According to HSE06 with spin-orbit coupling, PbBeSiO4 [Cc] has a band gap with spin-orbit coupling in HSE06 of 5.02 eV, a spin splitting at the valence edge in HSE06 of 14 meV, a spin splitting at the conduction edge in HSE06 of 47 meV, a valley splitting of the valence edge in HSE06 of 14 meV and an excess of the least direct gap over the band gap with spin-orbit coupling in HSE06 of 0.04 eV.
According to HSE06 with spin-orbit coupling, antimony(III) selenide (Sb$_2$Se$_3$) [R3m] has a band gap with spin-orbit coupling in HSE06 of 0.00 eV. As measured, Sb2Se3 (Pnma) has a band gap of 1.2 eV (300 K).